DFT results

## SrPb₂PF₁₁ (P1)
r²SCAN+rVV10 results
density: 5.73 g/cm³
cohesive energy: 4.45 eV/atom

## ScO (Fm-3m)
PBE results
computed band gap: 0.00 eV

## chalcopyrite AgAlS2 (I-42d)
PET-OMAD-S (machine-learned potential) results
elastic constant C44: 20.34 GPa
highest zone-centre vibration of the computed cell: 432.3 cm⁻¹
Poisson's ratio (Hill average): 0.381
longitudinal speed of sound in a polycrystal: 4.905 km/s
transverse speed of sound in a polycrystal: 2.155 km/s
elastic Debye temperature: 263.8 K

## Cu₂HfP₂ (P3̄m1)
r2SCAN results
width of the hyperbolic range of photon energy: 0.00 eV
chroma C*: 3
lightness L*: 71
redness a*: 0.00
yellowness b*: -3
least plasma energy over polarisations: 2.43 eV

## In₉Rh₂Cs (P6/mmm)
r2SCAN results
energy of formation: -0.38 eV per atom

## Ti₂ZrWN₂ (Amm2)
PET-OMAD-S (machine-learned potential) results
lowest optical phonon at the zone centre (negative if imaginary): 116.8 cm⁻¹

## hexagonal ZrO (P6̄2m)
r2SCAN results
density: 6.92 g/cm³
energy above competing phases: -42 meV/atom
cohesive energy: 7.17 eV/atom
states at Fermi level: 0.02 per eV per atom

## Ni₆Ge₂As (P6̄2m)
r2SCAN results
volume: 12.0 Å³ per atom

## BiInTeSe2 (R3m)
HSE06 with spin-orbit coupling results
overall share of the conduction edge's spins on one axis in HSE06: 50 %
valley splitting of the valence edge in HSE06: 0.000 meV
excess of the least direct gap over the band gap with spin-orbit coupling in HSE06: 0.03 eV

## ScAcS₃ (Pnma)
r2SCAN results
net moment: 0.00 μB per atom

## PbSrCs₂F₆ (R3̄)
r2SCAN results
computed band gap: 5.43 eV

## TlOF (Pmn2₁)
HSE06 results
energy of formation: -1.14 eV per atom

## BaCd2Bi2 (I4/mmm)
r²SCAN+rVV10 results
net moment: 0.00 μB per atom

## LiF (Immm)
HSE06 results
computed band gap: 8.62 eV
experiment: LiF (NaCl structure, Fm-3m): band gap 13.6 eV

## Pb2CdTeO6 (P21/c)
DD-r²SCANH with spin-orbit coupling results
computed band gap: 3.81 eV

## InZnNaTe₃ (P2₁)
r2SCAN results
density: 4.64 g/cm³
energy above competing phases: 24 meV/atom
cohesive energy: 2.63 eV/atom